monoclinic HfZr<sub>2</sub>NbS<sub>8</sub> (space group C2/m), atomically thin sheet, 1 layer thick by DFT (LDA) → cleavage energy 0.30 J/m2
TlCrO2Cl2 (space group Pmm2), sheet, 2 layers by r2SCAN+rVV10 → cleavage energy 0.27 J/m2